First-principles data

With DFT (r2SCAN), we obtain for Mn2Rh4Se3S5 in R3m a volume of 19.0 Å³/atom.